calcium lead hydride (Ca3PbH2) (Cmcm)
functional: r2SCAN
root-mean-square displacement of Ca along one axis at 298 K: 0.121 angstrom
root-mean-square displacement of Pb along one axis at 298 K: 0.113 angstrom
root-mean-square displacement of H along one axis at 298 K: 0.154 angstrom

Al3O4F (Cc)
functional: r2SCAN
average Al vibrational frequency ω_av: 436 1/cm
average O vibrational frequency ω_av: 543 1/cm
average F vibrational frequency ω_av: 343 1/cm

HfPd2 (Cmcm)
functional: r2SCAN
n(Hf 5d) per atom summed over filled states: 2.8
occupied Hf 5d band center relative to the Fermi level: -3.02 eV
n(Pd 4d) per atom summed over filled states: 9.2
occupied Pd 4d band center relative to the Fermi level: -3.64 eV

In7PSb6 (I-4m2)
functional: PBEsol
arithmetic mean of the Voigt and Reuss shear moduli: 21.16 GPa
VRH-averaged elastic modulus E: 54.88 GPa
C11: 77.58 GPa
C12: 22.96 GPa
C13: 35.55 GPa
C33: 62.43 GPa

Sc6PSe5 (C2/m)
functional: r2SCAN
C_abs/V of a small sphere in water (400–700 nm): 23 μm²/μm³
C_abs/V of a small sphere in water (700–1350 nm): 12 μm²/μm³

barium copper manganese telluride (BaCuMnTe3) (P2_1/m)
functional: SevenNet-0 (machine-learned potential)
remark: without LO-TO splitting
highest-frequency Γ mode without LO–TO splitting: 156 1/cm

a-N40O20Si40, point defect N_i, site-averaged, electron reservoir at the VBM and atomic reservoir of N2 molecules
functional: HSE06
remark: this method failed its lab check in oxides; a learned potential made the glass
formation energy for q = +1: 1.25 eV
formation energy for q = 0: 2.42 eV
formation energy for q = -1: 3.92 eV
formation energy for q = -2: 7.28 eV

BaSr3AsBiO (I4mm)
functional: SevenNet-l3i5 (machine-learned potential)
arithmetic mean of the Voigt and Reuss shear moduli: 18.12 GPa
VRH-averaged elastic modulus E: 46.59 GPa
C11: 63.87 GPa
C12: 27.67 GPa
C13: 22.17 GPa
C33: 55.58 GPa